DFT results

| Compound | Space group | Case | Functional | Remark | Result |
|---|---|---|---|---|---|
| BaIr | P63/mmc | - | r2SCAN+rVV10 | - | mean ε2 over 800–2500 nm (interband only, no Drude term) 13 |
| tin dioxide (100) [P42/mnm]/KPrTe2 (10-14) [R-3m] interface | - | - | r2SCAN+rVV10 | - | work of separation per unit area 1.00 J/m2; shortest film–substrate distance 2.37 Å; dipole potential step across the interface 1.43 eV |
| O5 Sc2 Ti1 | Pnma, orthorhombic | - | HSE06 | - | calculated Eg^dir 4.91 eV; calculated band gap in the presence of spin-orbit coupling 4.87 eV |
| ordered Bi2Se1.25S0.25Te1.5 | Pm, monoclinic | - | rev-vdW-DF2 | - | mean bond length at the Se site for 3-fold coordination 3.015 Å; mean bond length at the S site for 3-fold coordination 3.022 Å |
| Mg9In2Al | P4/mmm | - | r2SCAN | - | ρλ figure of merit along the worst transport axis 11.0 ×10⁻¹⁶ Ω m² |
| Ca3 Si4 Sr2 | P21/c, monoclinic | - | r2SCAN | - | crystallographic density Dx 2.75 g/cm³ |
| Ag1 Br4 Sc1 | Cmmm, orthorhombic | (100) facet | r2SCAN | - | valence band maximum below the vacuum level 6.3 eV |
| Ca3SiO | Imma | neutral O vacancy, O-rich | r2SCAN | - | E_f (unrelaxed) 7.43 eV; variation of the total magnetic moment 0.0 μ_B |
| full-Heusler VRu2Si | - | at 10 GPa | r2SCAN | not the ground state; without LO-TO splitting | highest phonon wavenumber at q = 0 (without LO–TO splitting) 323 cm⁻¹ |
| holmium in contact with 6H-SiC (000-1) | - | - | r2SCAN with HSE06 band edges | this method failed its lab check; 4f levels left out | barrier height ΦBn 1.92 eV; barrier height ΦBp 0.99 eV |
| Na2 Pb3 Pu1 S6 | C2/m, monoclinic | - | r2SCAN+rVV10 | - | Pu–S nearest-neighbor distance 2.69 Å; Na–S nearest-neighbor distance 2.86 Å; Pb–S nearest-neighbor distance 2.87 Å |
| amorphous Zn66Si26W8 oxide | - | - | r2SCAN+rVV10 | a learned potential made the glass | Cahill-Pohl minimum thermal conductivity at 300 K 0.88 W/m·K; Cahill–Pohl κ_min in the high-temperature limit 0.97 W/m·K; speed of sound (longitudinal) 4.70 km s⁻¹; S-wave velocity 2.44 km s⁻¹ |